Q: What does PBEsol+DMFT give for ScCrB4 (Cmmm)?
A: The electronic heat capacity coefficient γ is 1.956 mJ/(mol K²).

Q: What does PBEsol+DMFT give for monoclinic MnAlB (C2/m)?
A: The electronic heat capacity coefficient γ is 3.252 mJ/(mol K²).

Task: estimate the PBEsol+DMFT result for the (10-11) surface of Ti2Cr2C3 (R-3m) (5.1 Å film).
Answer: electronic heat capacity coefficient γ 31.066 mJ/(mol K²)

Task: estimate the PBEsol+DMFT result for tetragonal MgNbGa2 (P4/mmm).
Answer: electronic heat capacity coefficient γ 5.020 mJ/(mol K²)